First-principles data

Formula; Symmetry; Case; Method; Remark; Result
KGaBr₆; P1; -1% [001] uniaxial strain; DFT (r2SCAN); -; "unit-cell parameter a 6.365 Å; cell length b 6.670 Å; cell length c 7.297 Å; volumetric mass density 3.246 g cm⁻³; mean nearest-neighbour distance 2.498 Å; shortest K–X distance (X in the first shell) 3.440 Å"
Rb₃K₄LiI₈; R3̄m; -; r²SCAN+rVV10; -; "occupation n_4p per Rb atom 6.0; centroid of the occupied Rb 4p PDOS (E_VBM = 0) -9.33 eV; occupation n_3p per K atom 6.0; centroid of the occupied K 3p PDOS (E_VBM = 0) -12.31 eV; occupation n_5p per I atom 5.7; centroid of the occupied I 5p PDOS (E_VBM = 0) -0.59 eV"
ordered BeSe₀.₅S₀.₅; R3m; temperature: 300; Boltzmann equation in PET-MAD, on a structure that the potential relaxed and DFT didn't; -; "directionally averaged lattice contribution to the thermal conductivity at 300 K (MLFF + BTE) 76.76 W/mK; largest eigenvalue of the κ_l tensor at 300 K (MLIP + BTE) 86.54 W/mK; lattice thermal conductivity along the least conductive direction at 300 K (BTE, machine-learned potential) 57.19 W/mK; MLIP-based Boltzmann-transport lattice thermal conductivity anisotropy (highest/lowest direction) at 300 K 1.51; average isotopically pure lattice thermal conductivity at 300 K (BTE, machine-learning potential) 104.14 W/mK; average phonon linewidth as a percentage of frequency at 300 K from a BTE calculation with a machine learning potential (MLP) 0.28 %"
As₂SnSe₅; P1; -; r²SCAN+D3(BJ); -; "lowest ω_opt(Γ) (< 0 if imaginary) 43.51 cm^-1; average high-frequency dielectric constant 6.858; polarization-averaged long-wavelength refractive index 2.619"
K₂AgTaS₄; Fddd; -; r²SCAN+rVV10; -; "volumetric mass density 3.81 g cm⁻³; ΔE vs. competing phases -4 meV atom⁻¹; cohesive energy 4.39 eV atom⁻¹"
Hf6MnSb2; P-62m; -; DFT (r2SCAN); -; max. atomic-sphere spin moment m_s 2.65 μ_B
TaIrGe; F-43m; -; PET-MAD-S 1.6 (machine-learned potential); -; compression modulus 191 GPa
Fe₇₈Nb₉P₁₃ metallic glass (at.%); -; -; DFT (r2SCAN); "a learned potential made the glass; some cells are partly ordered"; "specific heat capacity in the harmonic approximation at 100 K 0.236 J/(g K); specific heat capacity in the harmonic approximation at 150 K 0.321 J/(g K); specific heat capacity in the harmonic approximation at 200 K 0.366 J/(g K); specific heat capacity in the harmonic approximation at 250 K 0.391 J/(g K); specific heat capacity in the harmonic approximation at 300 K 0.406 J/(g K); specific heat capacity in the harmonic approximation at 400 K 0.423 J/(g K)"
C17H13BrClNO; P-1; -; r²SCAN+rVV10 shifted to the HSE06 gap; -; "direct absorption onset at α = 1 μm⁻¹ 3.65 eV; theoretical blueshift of the absorption onset from the bandgap 0.12 eV; direct absorption onset at α = 10 μm⁻¹ 3.68 eV; direct contribution to the absorption coefficient at 589 nm 0.00 per μm; maximum theoretical PV efficiency for a 0.5-micrometer-thick absorber (direct absorption only) 0.7 %"
Sr7NbSi2N9; P21/m; -; DFT (r2SCAN); -; elastic constant C46 0.4 GPa
Mg₃Pd₄Cd₂; P3̄m1; lattice parameters set to Mg₃Pd₄In₂ values; DFT (LDA); -; theoretical bandgap energy 0.00 eV
Y3RhO6; R-3; -; DFT (r2SCAN); -; "elastic constant C11 268 GPa; elastic constant C12 122 GPa; elastic constant C13 133 GPa; elastic constant C33 148 GPa; elastic constant C44 58.0 GPa; elastic constant C14 1.0 GPa"
Si₂(CN₂)N₂; Aea2; -; hybrid DFT (HSE06); -; "theoretical direct gap E_g^dir 5.82 eV; theoretical band gap with SOC 5.76 eV"
GaSb; -; Br diffusing interstitially, charge state -1; RPA+ on r²SCAN's orbitals; "In r2SCAN, at the highest saddle, a mostly filled level lies 0.26 eV above the host's conduction edge, so with that method's gap the defect may not hold this charge there; not checked against measurements"; E_mig for diffusion in three dimensions 0.85 eV
Fe₂Rh₃Al (112̄0) surface; P3̄m1; -; DFT (r2SCAN); -; electron work function 4.79 eV
BaHgBe2F8; C2/m; -; r²SCAN shifted to the HSE06 gap; -; "static refractive index n(0) 1.48; high-frequency relative permittivity 2.18; refractive index at 589 nm 1.48; optical anisotropy Δn in the long-wavelength limit 0.027; Δn at 589 nm 0.029; Abbe value 75"